Simulation summary

Within DFT (PBEsol), ZnCd2HgS3Se in No. 6 is found to have a longitudinal speed of sound in a polycrystal of 3.877 km/s, a transverse speed of sound in a polycrystal of 1.820 km/s and an elastic Debye temperature of 210.9 K.